DFT results

[r2SCAN meta-GGA] Au1 In5 Sc6 (Cmmm): shear modulus = 38.4 GPa, Young's modulus = 98.8 GPa, Poisson ratio = 0.29, density = 6.64 g/cm³, hydrostatic bulk modulus = 76.9 GPa, universal anisotropy index = 1.1
[r2SCAN+U+rVV10] H2 I2 Mn1 (C2/m): energy above hull = 15 meV/atom, density = 3.86 g/cm³, formation energy with spin-orbit coupling = -0.483 eV/atom